Computed values

With HSE, we obtain for CrCl2 in Pnnm a sizes of the largest moments within atomic spheres (Cr) of 3.45 μB. In the lab, CrCl2 (Pnnm) shows an ordered moment of 3.68 μB (for Cr, 4.2 K).